Calculated properties

Crystal; Symmetry; Theory; n-type zT_max at 600 K with κ_lat extrapolated from 300 K
CaZn2P2; P-3m1; derived from AMSET without the carriers' screening of phonons (r²SCAN's bands fitted to HSE06's, with spin-orbit coupling), and from the phonons' Boltzmann equation (r²SCAN); 0.404
ordered Mg0.25Cd0.75Se; P-43m; derived from AMSET without the carriers' screening of phonons (r²SCAN's bands fitted to HSE06's, with spin-orbit coupling), and from the phonons' Boltzmann equation (r²SCAN+rVV10); 0.096